formula	symmetry	system	functional	remark	result
ZnAlON	Pca2₁	n-type carriers	HSE06+SOC	-	(PF/τ)_max (300 K) 2.3 ×10¹⁰ W/(m K² s); (PF/τ)_max (600 K) 6.3 ×10¹⁰ W/(m K² s); (PF/τ)_max (900 K) 11 ×10¹⁰ W/(m K² s)
MgHg₂CdS₄	I4̄2m	free holes	r2SCAN+SOC	The undoped crystal's own electrons and holes change the coefficient by 10 μV/K or more up to 10¹⁸ per cm³ at 900 K, and the second set's often at heavier doping and lower temperature too. Those values hang on the gap, and on giving electrons and holes the same relaxation time. r2SCAN usually makes a gap too narrow. HSE06 gives these bands a gap of 1.74 eV	maximum S²σ/τ at 300 K for abs(S) ≥ 100 μV/K 16 ×10¹⁰ W/(m K² s)
Bi₂OS₂	Cmc2₁	n-type carriers	r2SCAN+SOC	The undoped crystal's own electrons and holes change the coefficient by 10 μV/K or more up to 10¹⁸ per cm³ at 900 K, and the second set's often at heavier doping and lower temperature too. Those values hang on the gap, and on giving electrons and holes the same relaxation time. r2SCAN usually makes a gap too narrow. HSE06 gives these bands a gap of 1.29 eV	maximum S²σ/τ at 300 K for abs(S) ≥ 100 μV/K 2.6 ×10¹⁰ W/(m K² s); maximum S²σ/τ at 600 K for abs(S) ≥ 100 μV/K 7.4 ×10¹⁰ W/(m K² s)
Y₃AsO₇	Cmcm	free holes	HSE06+SOC	-	(PF/τ)_max (300 K) 6.0 ×10¹⁰ W/(m K² s); (PF/τ)_max (600 K) 14 ×10¹⁰ W/(m K² s); (PF/τ)_max (900 K) 20 ×10¹⁰ W/(m K² s)
PbSnTe₂	P4/mmm	free holes	HSE06+SOC	-	maximum S²σ/τ at 300 K for abs(S) ≥ 100 μV/K 5.7 ×10¹⁰ W/(m K² s)
LaScMoO₆	P312	n-type carriers	r2SCAN+SOC	-	(PF/τ)_max (300 K) 7.5 ×10¹⁰ W/(m K² s); (PF/τ)_max (600 K) 14 ×10¹⁰ W/(m K² s); (PF/τ)_max (900 K) 15 ×10¹⁰ W/(m K² s)
BaCaSi	Pnma	holes	HSE06+SOC	-	(PF/τ)_max (300 K) 10 ×10¹⁰ W/(m K² s); (PF/τ)_max (600 K) 23 ×10¹⁰ W/(m K² s); (PF/τ)_max (900 K) 34 ×10¹⁰ W/(m K² s)
dicopper trioxide (Cu₂O₃)	Fdd2	n-type carriers	HSE06+SOC	-	(PF/τ)_max (300 K) 14 ×10¹⁰ W/(m K² s); (PF/τ)_max (600 K) 31 ×10¹⁰ W/(m K² s); (PF/τ)_max (900 K) 47 ×10¹⁰ W/(m K² s)
BaCaZnTe₃	Cmcm	n-type carriers	r2SCAN+SOC	-	maximum S²σ/τ at 300 K for abs(S) ≥ 100 μV/K 3.4 ×10¹⁰ W/(m K² s); maximum S²σ/τ at 600 K for abs(S) ≥ 100 μV/K 11 ×10¹⁰ W/(m K² s)
vanadium oxyphosphate (VO(PO₄))	P4/n	n-type carriers	r2SCAN+SOC	-	(PF/τ)_max (300 K) 13 ×10¹⁰ W/(m K² s); (PF/τ)_max (600 K) 20 ×10¹⁰ W/(m K² s); (PF/τ)_max (900 K) 19 ×10¹⁰ W/(m K² s)
BaCa₂S₃	P3̄m1	free holes	HSE06+SOC	-	maximum S²σ/τ at 300 K for abs(S) ≥ 100 μV/K 7.3 ×10¹⁰ W/(m K² s)
orthorhombic tungsten telluride	-	n-type carriers	HSE06+SOC	-	(PF/τ)_max (300 K) 5.6 ×10¹⁰ W/(m K² s); (PF/τ)_max (600 K) 16 ×10¹⁰ W/(m K² s); (PF/τ)_max (900 K) 25 ×10¹⁰ W/(m K² s)
zinc gallium telluride (ZnGa₂Te₄)	P4̄2m	free holes	r2SCAN+SOC	The undoped crystal's own electrons and holes change the coefficient by 10 μV/K or more up to 10¹⁸ per cm³ at 900 K, and the second set's often at heavier doping and lower temperature too. Those values hang on the gap, and on giving electrons and holes the same relaxation time. r2SCAN usually makes a gap too narrow. HSE06 gives these bands a gap of 1.08 eV	maximum S²σ/τ at 600 K for abs(S) ≥ 100 μV/K 24 ×10¹⁰ W/(m K² s)
cubic vacancy-ordered double perovskite rubidium hexaiodotellurate	-	n-type carriers	HSE06+SOC	-	(PF/τ)_max (300 K) 8.5 ×10¹⁰ W/(m K² s); (PF/τ)_max (600 K) 22 ×10¹⁰ W/(m K² s); (PF/τ)_max (900 K) 35 ×10¹⁰ W/(m K² s)
dysprosium oxytelluride (Dy₂O₂Te)	I4/mmm	free holes	r2SCAN+SOC	-	(PF/τ)_max (300 K) 37 ×10¹⁰ W/(m K² s); (PF/τ)_max (600 K) 81 ×10¹⁰ W/(m K² s); (PF/τ)_max (900 K) 120 ×10¹⁰ W/(m K² s)
anti-CdCl2-type cesium monoxide	-	n-type carriers	HSE06+SOC	-	(PF/τ)_max (300 K) 2.5 ×10¹⁰ W/(m K² s); (PF/τ)_max (600 K) 6.9 ×10¹⁰ W/(m K² s); (PF/τ)_max (900 K) 12 ×10¹⁰ W/(m K² s)
Ba2SrCaTe4	P2/m	electrons	HSE06+SOC	-	(PF/τ)_max (300 K) 9.8 ×10¹⁰ W/(m K² s); (PF/τ)_max (600 K) 28 ×10¹⁰ W/(m K² s); (PF/τ)_max (900 K) 51 ×10¹⁰ W/(m K² s)
Sr3Sc(BO3)3	R-3	holes	HSE06+SOC	The holes are so heavy that they may hop rather than move in bands, which the calculation assumes	(PF/τ)_max (300 K) 8.8 ×10¹⁰ W/(m K² s); (PF/τ)_max (600 K) 8.6 ×10¹⁰ W/(m K² s); (PF/τ)_max (900 K) 7.9 ×10¹⁰ W/(m K² s)
BaAl₂Te₂Se₂	Cccm	free holes	r2SCAN+SOC	-	(PF/τ)_max (300 K) 7.3 ×10¹⁰ W/(m K² s); (PF/τ)_max (600 K) 16 ×10¹⁰ W/(m K² s); (PF/τ)_max (900 K) 23 ×10¹⁰ W/(m K² s)
Al₂SiS	I4̄2d	n-type carriers	HSE06+SOC	-	(PF/τ)_max (300 K) 5.0 ×10¹⁰ W/(m K² s); (PF/τ)_max (600 K) 18 ×10¹⁰ W/(m K² s); (PF/τ)_max (900 K) 35 ×10¹⁰ W/(m K² s)
Zn2SiO5	Imm2	holes	r2SCAN+SOC	The holes are so heavy that they may hop rather than move in bands, which the calculation assumes	(PF/τ)_max (300 K) 9.1 ×10¹⁰ W/(m K² s); (PF/τ)_max (600 K) 7.0 ×10¹⁰ W/(m K² s); (PF/τ)_max (900 K) 5.2 ×10¹⁰ W/(m K² s)
Ge(PO₄)F	Pnma	free holes	r2SCAN+SOC	-	(PF/τ)_max (300 K) 17 ×10¹⁰ W/(m K² s); (PF/τ)_max (600 K) 25 ×10¹⁰ W/(m K² s); (PF/τ)_max (900 K) 26 ×10¹⁰ W/(m K² s)
calcium pyrovanadate (Ca₂V₂O₇)	P1̄	n-type carriers	r2SCAN+SOC	The electrons are so heavy that they may hop rather than move in bands, which the calculation assumes	(PF/τ)_max (300 K) 0.88 ×10¹⁰ W/(m K² s); (PF/τ)_max (600 K) 1.2 ×10¹⁰ W/(m K² s); (PF/τ)_max (900 K) 1.3 ×10¹⁰ W/(m K² s)
AlSiCN	P3m1	electrons	r2SCAN+SOC	-	(PF/τ)_max (300 K) 23 ×10¹⁰ W/(m K² s); (PF/τ)_max (600 K) 59 ×10¹⁰ W/(m K² s); (PF/τ)_max (900 K) 100 ×10¹⁰ W/(m K² s)